Simulation summary

| Crystal | Space group | Theory | Result |
|---|---|---|---|
| orthorhombic MoCaO3 | - | r2SCAN meta-GGA | unit cell volume 236.6 Å³; number of atoms in the cell 20 |
| InZr2Sc | P4/mmm, tetragonal | r2SCAN meta-GGA | unit cell volume (Z = 1) 89.84 Å³ |
| PtNiNb5Ti | Pmm2, orthorhombic | GGA-PBEsol | unit cell volume 129.5 Å³; number of atoms in the cell 8; volume per atom 16.19 Å³ |
| Al2GaP3 | P3m1, trigonal | GGA-PBEsol | unit cell volume (Z = 1) 122.1 Å³ |
| In2YNaI6 | R3, rhombohedral | HSE06 hybrid DFT | unit cell volume (hexagonal axes) 1321 Å³; number of atoms in the cell 30 |
| WTl6O12 | R-3, rhombohedral | GGA-PBEsol | unit cell volume (hexagonal axes) 775.1 Å³; number of atoms in the cell 57 |
| La2CSe | R-3m, rhombohedral | HSE06 hybrid DFT | unit cell volume (hexagonal axes) 295.8 Å³; number of formula units Z 3; volume per atom 24.65 Å³ |
| Bi3In2Ba2 | C2/m, monoclinic | r2SCAN+rVV10 | unit cell volume (28 atoms) 1051 Å³ |
| Ag2Cu2O2(SeO3) | P-1 | r2SCAN+rVV10 | unit cell volume 252.4 Å³; number of atoms in the cell 20 |
| fluorite CaF2 | - | RPBE | unit cell volume 175.9 Å³; number of formula units Z 4 |
| WTa3O6 | R3, rhombohedral | PET-OMAD-S (machine-learned potential) | unit cell volume (hexagonal axes) 333.6 Å³; number of atoms in the cell 30 |
| BiZr | P63/mmc, hexagonal | r2SCAN meta-GGA | unit cell volume (Z = 2) 109.6 Å³ |
| C2H5SCl | P21 | r2SCAN+D4 | unit cell volume (18 atoms) 211.1 Å³; volume per atom 11.73 Å³ |
| C18H10Cl2O2Se2 | P-1, triclinic | MACE-MPA-0+D3(BJ) (machine-learned potential) | unit cell volume 407.8 Å³; number of formula units Z 1 |
| SnAg8Sc10Si | I4/mmm, tetragonal | GGA-PBEsol | unit cell volume 776.6 Å³; number of formula units Z 2; volume per atom 19.42 Å³ |
| CuRhTi2 | I4/mmm, tetragonal | r2SCAN meta-GGA | unit cell volume 232.5 Å³; number of atoms in the cell 16; volume per atom 14.53 Å³ |